First-principles data

HfIrCuAl(110) surface (F$\bar{4}$3m), thickness t = 6.6 Å by HSE06 hybrid DFT (remark: doubtful) → electronic DOS in a window of about ±0.2 eV centered on the Fermi energy 0.402 states/eV per atom
Sr3Ga2SnGe (Imm2) by PET-OMat-S (machine-learned potential) → bulk modulus K 36 GPa
diamond-cubic Ge (Fd$\bar{3}$m) by HSE06 hybrid DFT → computed direct band gap 0.77 eV
Mn$_2$Rh$_2$BiSb (P$\bar{4}$m2) by r2SCAN meta-GGA → computed E$_{gap}$ 0.0 eV
BeBr$_2$ (Ibam) by LAK → formation energy from the elements -1.1 eV/atom; vs measured: formation enthalpy -356 kJ/mol (298 K)
SrYPt$_2$ (P4/mmm) by r2SCAN meta-GGA → elastic shear modulus 33.7 GPa, Young's modulus 88.4 GPa, Poisson's ratio ν 0.31, D$_{calc}$ 10.3 g/cm³, K 78.4 GPa, A$_U$ 0.17
Sr$_2$PdPt$_4$Sb$_3$ (P$\bar{4}$m2) by r2SCAN meta-GGA → EFG V$_{zz}$ (Sr) -0.55 ×10²¹ V/m², electric field gradient asymmetry η at the strontium nucleus 0.18, Sr quadrupolar coupling constant C$_Q$ (absolute value) 4.04 MHz, highest pure quadrupole resonance frequency of strontium 0.672 MHz, electric field gradient asymmetry η at the palladium nucleus 0.00
C$_8$H$_{24}$F$_6$N$_2$Tc (R$\bar{3}$) by r²SCAN+rVV10 → Tc quadrupolar coupling constant C$_Q$ (absolute value) 0.335 MHz, highest pure quadrupole resonance frequency of technetium 0.056 MHz, EFG V$_{zz}$ (F) 10.1 ×10²¹ V/m², electric field gradient asymmetry η at the fluorine nucleus 0.01
amorphous Ba$_{0.8}$Ti$_{0.2}$O$_{1.2}$/4H-SiC stack by r2SCAN meta-GGA (remark: a learned potential made the glass) → dielectric layer mass density 4.785 g/cm³, optical permittivity of the dielectric 3.416
BeB$_2$C$_2$ (Pbcn) by HSE06 hybrid DFT → computed E$_{gap}$ 2.2 eV
UBi$_2$(100) surface (P4/nmm), thickness t = 11.0 Å by EV93 (remark: not the ground state) → E$_{vac}$ − E$_F$ 3.5 eV
Au$_2$Ga (Cmc2$_1$) by r2SCAN meta-GGA → DOS at E$_F$ 0.16 per eV per atom
La$_4$P$_2$Cl$_3$ (P$\bar{3}$m1) by r²SCAN with the coupling to phonons → Sommerfeld coefficient γ (r2SCAN, SOC-corrected where applicable) 16.11 mJ/(mol K²)
Rb$_2$NpCl$_8$ (P$\bar{1}$) by r²SCAN+rVV10 → μ$_{0M}$ 0.10 T
RbCaBiBr6 (P312) by r²SCAN+rVV10 → formation energy relative to the convex hull 17 meV per atom, atomization energy per atom 3.19 eV/atom, D$_{calc}$ 3.95 g/cm³, formation energy E$_f$ calculated with spin–orbit coupling (SOC) -1.536 eV/atom
NaRbZnS$_2$ (P3m1) by DFT (PBEsol) (remark: doubtful: the cell is unstable against strain in DFT) → second-order elastic constant C$_{11}$ 44.35 GPa, second-order elastic constant C$_{12}$ 32.83 GPa, second-order elastic constant C$_{13}$ 15.28 GPa, second-order elastic constant C$_{33}$ 66.46 GPa, second-order elastic constant C$_{44}$ -8.40 GPa
C$_{21}$H$_{14}$N$_2$O$_3$ (P$\bar{1}$) by r²SCAN+rVV10 → minimum C–H interatomic distance 1.08 Å, minimum C–O interatomic distance 1.22 Å, minimum C–N interatomic distance 1.29 Å, closest C–C contact distance 1.38 Å
CaCdO$_2$ (P4/mmm) by PET-OMat-S (machine-learned potential) → frequency of the lowest Γ-point optical mode (negative values denote imaginary frequencies) 123.6 1/cm
SrMg2MnH8 (P-3m1) by r²SCAN shifted to the HSE06 gap → computed optical absorption onset relative to E$_g$ 0.49 eV, threshold energy for direct absorption of 10 per micrometer 2.98 eV, direct absorption coefficient at 589 nm 0.00 per μm, η$_{max}$ of an ideal 0.5 μm thick solar cell (direct transitions only) 3.6 %
CaZr(BO$_3$)$_2$ (R$\bar{3}$) by HSE06 hybrid DFT → electronic part of the relative permittivity (ε$_{el}$) 3.14, refractive index n 1.77, birefringence δ 0.128, normal-incidence reflectance below the band gap 0.078, electronic contribution to the polarizability 11.3 Å³ per formula unit
CsGdBeS$_3$ (Cmcm) by r²SCAN+rVV10 shifted to the HSE06 gap → n$_a$(589 nm) 2.26, refractive index along the b axis at 589 nm 2.14, c-axis refractive index at 589 nm 2.26
KLiCrCl$_6$ (C2) by r²SCAN+U+rVV10 → on-site magnetic moment m_Cr 2.26 μ_B
Ag$_2$ScInO$_4$ (P$\bar{3}$m1), substitutional N impurity at the O site (NO), 2d site at fractional coordinates 1/3, 2/3, 0.41, in equilibrium with the competing phases the host would decompose into by r²SCAN with HSE06 band edges (remark: further charges may be stable) → formation energy at the VBM for charge state 0 5.12 eV, formation energy at the VBM for charge state -1 5.92 eV
Sr2Ag4Zn5 (Fmmm) by r2SCAN meta-GGA → mean Sr Bader volume 19.8 Å³, mean Ag Bader volume 23.4 Å³, mean Zn Bader volume 19.2 Å³
Hf$_2$MoB$_6$ (P6/mmm) by r2SCAN meta-GGA → unscreened Drude plasma energy 5.95 eV, minimum unscreened ħω_p over polarizations 5.77 eV, ħω of the lowest plasmon 22.30 eV, localized surface plasmon resonance quality factor −ε$_1$/ε$_2$ at 633 nm 0.17, total solar absorptance of an opaque surface 39 %, luminous transmittance T$_{lum}$ for a 10 nm thin film 32 %
SrAg$_2$Te$_2$ (P$\bar{3}$m1) by HSE06 with spin–orbit coupling → 900 K conductivity-to-relaxation-time ratio (undoped) 0.00025 ×10¹⁸ per Ω m s
trigonal Al6Cu2CoIr (P3m1), +6.75% shear deformation between [0001] and [1-100] by DFT (PBEsol) → electronic DOS in a window of about ±0.2 eV centered on the Fermi energy 0.268 states/eV per atom, total energy per atom referenced to zero strain 17.19 meV per atom, τ 5.388 GPa
Na2CuAsO4 (P1) by B1WC → computed E$_{gap}$ 1.9 eV
K6Tl2Sb3 (C2/c) by r²SCAN+rVV10 → formation energy from the elements -0.5 eV/atom
Ta$_2$Co$_2$AlSb(110) surface (I$\bar{4}$2d), thickness t = 10.2 Å by HSE06 hybrid DFT → computed E$_{gap}$ 0.2 eV
Rb2CaCl4 (I4/mmm) by r2SCAN meta-GGA → frequency of the lowest Γ-point optical mode (negative values denote imaginary frequencies) 25.09 1/cm, one-third of the trace of the high-frequency dielectric tensor 2.364, directionally averaged long-wavelength refractive index 1.538, optical anisotropy Δn (n$_e$ − n$_o$) 0.000
Ba$_2$ZnGa (P4/mmm) by LAK → mean atomic volume 36 Å^3/atom